First-principles data

| crystal | symmetry | theory | ΔH_f [eV/atom] |
|---|---|---|---|
| ZrNbGaC | P-6m2 | r2SCAN meta-GGA | -0.8 |